Calculated properties

Q: What does HSE06 + SOC give for orthorhombic Sb2TeS5 [Cmcm]?
A: The ni(300 K) is 9.4e+13 per cm³, the ni(600 K) is 1.8e+17 per cm³ and the ni(900 K) is 3e+18 per cm³.

Task: estimate the r2SCAN + SOC result for cubic Ru2ZrSi [Fm-3m] (remark: The undoped crystal's own electrons and holes change the coefficient by 10 μV/K or more up to 10¹⁹ per cm³ at 600 K and up to 10¹⁹ at 900 K, and the second set's often at heavier doping and lower temperature too. Those values hang on the gap, and on giving electrons and holes the same relaxation time. HSE06 gives these bands a gap of 0.89 eV).
Answer: ni(300 K) 2.2e+16 per cm³, ni(600 K) 2.4e+18 per cm³ and ni(900 K) 1.5e+19 per cm³